DFT results

AlBNP (No. 156), at a pressure of 4 GPa by DFT-HSE06 → calculated band gap 2.04 eV